{"compound": "face-centered cubic Hf", "method": "PET-OMAD-S (machine-learned potential)", "mean coefficient of linear thermal expansion at T = 300 K [10⁻⁶/K]": 2.324, "overall Grueneisen parameter (T = 300 K)": 0.406, "heat capacity at constant pressure (300 K) [J/(mol K)]": 24.67, "absolute entropy at 298.15 K [J/(mol K)]": 51.16, "experiment": "Hf (P63/mmc): linear thermal expansion coefficient 6.12 10⁻⁶/K (298 K), Grüneisen parameter 0.98; Hf (hexagonal, P63/mmc): heat capacity 25.73 J/(mol K), standard entropy 10.41 cal/(mol K) (298 K)"}